DFT results

We ran r²SCAN on MgSnSe2 (No. 156) and found that its cell volume V is 112.2 Å³ and its number of atoms in the cell is 4.
We ran OFR2 on NbRh2Al (No. 123) and found that its unit cell volume (4 atoms) is 57.12 Å³.
When KBaCd3Bi4 (Cmc21) is calculated with r²SCAN+rVV10, the cell volume is 1119 Å³, the number of formula units Z is 4 and the volume per atom is 31.07 Å³.
When Sm3AlO6 (No. 36) is calculated with r²SCAN+rVV10, the volume of the unit cell (Z = 4) is 555.6 Å³.
When Sn7SiO8(SO4)8 (No. 2) is calculated with r²SCANh, the unit-cell volume is 707.8 Å³ and the number of formula units Z is 1.
We ran r²SCAN on HfSb (P213) and found that its unit cell volume (Z = 4) is 176.6 Å³.
We ran r²SCAN on TiNiPt6 (No. 123) and found that its unit cell volume is 117.5 Å³, its number of atoms in the cell is 8 and its volume per atom is 14.69 Å³.
When K3InBr4 (No. 160) is calculated with r²SCAN+rVV10, the volume of the conventional unit cell (hexagonal axes, 24 atoms) is 835.4 Å³ and the volume per atom is 34.81 Å³.
We ran r²SCAN on Cu3AlSe4 (No. 121) and found that its unit cell volume (16 atoms) is 334.7 Å³.
We ran HSE12 on Li5ZnCu (No. 5) and found that its unit cell volume is 222.4 Å³, its number of formula units Z is 2 and its volume per atom is 15.88 Å³.
When Ca2Ag3Ga (No. 166) is calculated with BEEF-vdW, the volume of the unit cell (hexagonal axes) is 413.5 Å³ and the number of formula units Z is 3.
When Li2InGaSe2Te2 (No. 5) is calculated with SevenNet-l3i5 (machine-learned potential), the conventional cell volume is 463.6 Å³ and the number of atoms in the cell is 16.
When BaCuGe3 (I4mm) is calculated with TM, the unit-cell volume (10 atoms) is 203.9 Å³ and the volume per atom is 20.39 Å³.
We ran GFN1-xTB (tight binding) on c-boron monoarsenide and found that its cell volume V (8 atoms) is 104.4 Å³.
When ThNi2Pt3 (No. 191) is calculated with r²SCAN, the unit cell volume (18 atoms) is 299.0 Å³.
We ran MACE-MPA-0 (machine-learned potential) on IrPb2 (No. 225) and found that its volume of the conventional unit cell (12 atoms) is 300.7 Å³.
We ran MACE-MPA-0 (machine-learned potential) on rocksalt cobalt monohydride and found that its cell volume (Z = 4) is 50.12 Å³.
We ran PET-OMat-S (machine-learned potential) on Sc6BiAs2Se3 (No. 12) and found that its cell volume V (24 atoms) is 521.6 Å³.
We ran PBE on vacancy-ordered double perovskite cesium chlorostannate and found that its unit-cell volume is 1246 Å³ and its number of atoms in the cell is 36.
When Be2Ti (P6/mmm) is calculated with LAK, the unit cell volume is 34.82 Å³ and the number of formula units Z is 1.
When Li3YSb2 (No. 164) is calculated with MS2, the unit-cell volume (Z = 1) is 124.6 Å³.
We ran r²SCAN on La3AgIn12 (P4/mmm) and found that its conventional cell volume (Z = 1) is 417.9 Å³ and its volume per atom is 26.12 Å³.
When FeTi4W2Si4N13 (P21/m) is calculated with r²SCAN, the cell volume is 484.8 Å³ and the number of atoms in the cell is 48.
When Mn3Ir4Ga (No. 47) is calculated with r²SCAN, the unit cell volume is 111.3 Å³ and the number of atoms in the cell is 8.